Compound & Symmetry & Functional & Remark & Magnetic moment [μB/formula unit] \\
\hline
half-Heusler TmPtSb & - & r²SCAN & other calculations of this phase find no net moment & 1.78 \\
Sr2VMoO6 & Cmme & r2SCAN+U & - & 0.00 \\
AgTa₂F₁₂ & P-1, #2 & r2SCAN+rVV10 & - & 1.00 \\
CaTiF6 & Fm-3m & r2SCAN+U & - & 0.00 \\
Zr₂CoGe & Pmn2₁, #31 & r²SCAN & - & 0.00 \\
MgFe2O4 & Imma & rev-vdW-DF2 & - & 0.12 \\
CuZn₂AlTe₄ & I-42m, #121 & r2SCAN+rVV10 & - & 0.00 \\
PdPtBe₂ & Fm-3m, #225 & r²SCAN & - & 0.00 \\
Mg₃UN₄ & I4/mmm, #139 & r²SCAN & - & 0.00 \\
NaCaBe₂F₇ & Pna2₁, #33 & r2SCAN0 & - & 0.00 \\
Sm₂Hg₂W₃O₁₂(SO₄) & P1, #1 & r2SCAN+rVV10 & 4f moments left out & 0.00 \\
Li₂ThN₂ & P-3m1, #164 & r²SCAN & - & 0.00 \\